r²SCAN+rVV10 gives As$_{2}$Ba$_{2}$Sr (P-3m1, No. 164) an E$_{hull}$ of 62 meV per atom, a cohesive energy E$_{c}$ of 3.80 eV/atom and a crystallographic density D$_{x}$ of 4.73 g/cm³.